First-principles data

DFT-PBE predicts that lithium sodium carbonate (NaLiCO3) (C2/m, no. 12) has a volume of the conventional unit cell (24 atoms) of 275.0 Å³.